{"compound": "Br6 Cd1 K2 Tl1", "space_group": "P21/c", "method": "r²SCAN+rVV10", "plasma frequency [eV]": 1.34, "rms Fermi velocity [×10⁵ m/s]": 2.41, "resistivity times mean free path [×10⁻¹⁶ Ω m²]": 69.4, "lowest plasma frequency [eV]": 1.09, "highest plasma frequency [eV]": 1.46, "resistivity times mean free path along best axis [×10⁻¹⁶ Ω m²]": 55.9}
{"compound": "L12 NbRh3 (100) on normal spinel MgIn2S4 (100)", "method": "r²SCAN+rVV10 with HSE06 band edges", "remark": "this method failed a lab check: a barrier's change between two metals on one substrate", "electron barrier [eV]": 0.70, "hole barrier [eV]": 2.03}
{"compound": "Ag2 Cd6 Sr1 Zn2", "space_group": "Amm2", "method": "PET-OMat-S (machine-learned potential)", "bulk modulus [GPa]": 50}
{"compound": "Ca2PuTiN4", "space_group": "P2/m", "method": "r²SCAN", "electrons per atom (filled shells, Pu 6d)": 1.7, "band centre from the Fermi level (filled shells, Pu 6d) [eV]": -3.74, "electrons per atom (filled shells, Pu 5f)": 5.0, "band centre from the Fermi level (filled shells, Pu 5f) [eV]": -1.35, "electrons per atom (filled shells, Ti 3d)": 2.2, "band centre from the Fermi level (filled shells, Ti 3d) [eV]": -3.23}
{"compound": "LiCmSe2", "space_group": "I41/amd", "method": "r²SCAN", "calculated band gap with spin-orbit coupling [eV]": 1.78}
{"compound": "NiFe2Se4", "space_group": "C2/m", "method": "r²SCAN", "plasma frequency [eV]": 2.89, "rms Fermi velocity [×10⁵ m/s]": 4.37, "resistivity times mean free path [×10⁻¹⁶ Ω m²]": 27.0, "lowest plasma frequency [eV]": 1.16, "highest plasma frequency [eV]": 3.74, "resistivity times mean free path along best axis [×10⁻¹⁶ Ω m²]": 16.9}
{"compound": "NaCaY2Mn2Zr2O12", "space_group": "Cc", "method": "r²SCAN", "density [g/cm³]": 5.13, "energy above competing phases [meV/atom]": 61, "cohesive energy [eV/atom]": 6.29}
{"compound": "BiSb3S6", "space_group": "P21/m", "method": "r²SCAN+rVV10 and r²SCAN", "electron Frohlich coupling": 1.34, "electron polaron binding [meV]": 35, "hole Frohlich coupling": 2.71, "hole polaron binding [meV]": 68, "mean longitudinal polar phonon [meV]": 25}
{"compound": "Ta2PtAl", "space_group": "Immm", "method": "r²SCAN", "elastic constant (C44) [GPa]": 94.7, "elastic constant (C55) [GPa]": 131, "elastic constant (C66) [GPa]": 106}
{"compound": "Au8Sn2Bi", "space_group": "C2/m", "method": "r²SCAN", "mean Bader charge (Au) [e]": -0.30, "mean Bader charge (Sn) [e]": 0.87, "mean Bader charge (Bi) [e]": 0.69}
{"compound": "CaYAuAg", "space_group": "F-43m", "method": "vdW-DF-C09", "remark": "doubtful: it includes the strain energy of another functional's geometry", "formation energy [eV per atom]": -0.6}
{"compound": "In2Te2ClBr", "space_group": "Cm", "method": "rVV10", "bulk modulus [GPa]": 17}
{"compound": "NaNbSe2", "space_group": "P-6m2", "system": "on the lattice of NaNbS2", "method": "HSE", "calculated smallest direct gap [eV]": 1.890}
{"compound": "Fe2 S4 Sr1", "space_group": "I422", "method": "r²SCAN", "largest altermagnetic splitting [eV]": 0.10, "mean altermagnetic splitting [eV]": 0.019, "lead of the best altermagnetic order over the best other [meV per magnetic atom]": 16.8}
{"compound": "As1 I1", "space_group": "C2/m", "method": "r²SCAN+rVV10", "energy above hull [meV/atom]": 40, "cohesive energy [eV/atom]": 2.35, "density [g/cm³]": 5.16, "formation energy with spin-orbit coupling [eV/atom]": -0.086}
{"compound": "Al1 Ga1 Pd6", "space_group": "P4/mmm", "method": "r²SCAN", "formation energy [eV per atom]": -0.5}
{"compound": "Sb1 Se3 V1", "space_group": "Pnma", "system": "at 600 kelvin", "method": "r²SCAN+rVV10", "cubic forces at classical thermal displacements percent of harmonic": 24, "four phonon percent of heat carrying phonons scattering": 16, "tunnelling percent of conductivity": 9}
{"compound": "SbSeCl", "space_group": "R-3m", "method": "r²SCAN+D4", "volume [Å³ per atom]": 28}
{"compound": "Ba1 Ca1 Fe4 O7", "space_group": "Cc", "method": "r²SCAN+U", "electron effective mass [electron masses]": 26.00}
{"compound": "Ba2Sr4Er3Nb3O18", "space_group": "P-3", "system": "no spin", "method": "r²SCAN+rVV10", "remark": "4f levels left out", "calculated least direct gap [eV]": 3.82}
{"compound": "Ca1 Ge4 O9", "space_group": "C2", "system": "ε_biax = +1% in the (010) plane, all other strains zero", "method": "PBE0-1/3", "calculated band gap [eV]": 6.6}
{"compound": "Cu3 O12 Pd4 Sr1", "space_group": "Im-3", "method": "r²SCAN+U", "field gradient's asymmetry (O)": 0.69, "quadrupole coupling size (O) [MHz]": 9.95, "highest NQR line (O) [MHz]": 2.77}
{"compound": "Lu2 S3", "space_group": "R-3m", "method": "rev-vdW-DF2", "electron effective mass [electron masses]": 0.54}
{"compound": "Bi1 O6 Pd1 Sb1", "space_group": "P312", "method": "r²SCAN", "rms displacement along one axis at 298 K (Bi) [Å]": 0.077, "rms displacement along one axis at 298 K (Pd) [Å]": 0.060, "rms displacement along one axis at 298 K (Sb) [Å]": 0.063, "rms displacement along one axis at 298 K (O) [Å]": 0.086}
{"compound": "Fe1 Os1 Y1", "space_group": "P4122", "method": "r²SCAN", "largest atomic moment [μB]": 2.83, "magnetisation [T]": 0.56, "size of the spin polarisation at Fermi level [%]": 1, "lead of parallel spins over the best other order [meV per magnetic atom]": 53}
{"compound": "Al2 As1 P1", "space_group": "P3m1", "system": "-1.5% [0001] uniaxial strain", "method": "GGA-PBEsol", "calculated smallest direct gap [eV]": 1.777}
{"compound": "Ba2 La1 Pd1", "space_group": "P4/nmm", "method": "r²SCAN", "magnetisation [T]": 0.005}
{"compound": "As1 In3 S3", "space_group": "Cm", "system": "holes", "method": "HSE06+SOC", "Seebeck coefficient at 900 K (doping 1e+18 per cm³) [μV/K]": 669, "Seebeck coefficient at 900 K (doping 1e+19 per cm³) [μV/K]": 473, "Seebeck coefficient at 900 K (doping 1e+20 per cm³) [μV/K]": 275, "Seebeck coefficient at 900 K (doping 1e+21 per cm³) [μV/K]": 77}
{"compound": "As1 B1 Si2", "space_group": "I-42d", "system": "(101) slab, As termination above Si, from the bulk band edges", "method": "HSE", "surface electron affinity [eV]": 4.8}
{"compound": "Ga1 O4 V1", "space_group": "Cmcm", "method": "GW (G0W0 from r²SCAN)", "calculated least direct gap [eV]": 5.44, "quasiparticle weight at valence top": 0.75, "quasiparticle weight at conduction bottom": 0.75, "calculated band gap with spin-orbit coupling [eV]": 5.36, "calculated least direct gap with spin-orbit coupling [eV]": 5.44}
{"compound": "PtGaCrO6", "space_group": "P42nm", "method": "r²SCAN", "mean on site force constant (Pt) [N/m]": 722, "mean on site force constant (Ga) [N/m]": 242, "mean on site force constant (Cr) [N/m]": 343, "mean on site force constant (O) [N/m]": 254}
{"compound": "Nb6Cd3Ag", "space_group": "Amm2", "method": "r²SCAN", "formation energy [eV per atom]": 0.1}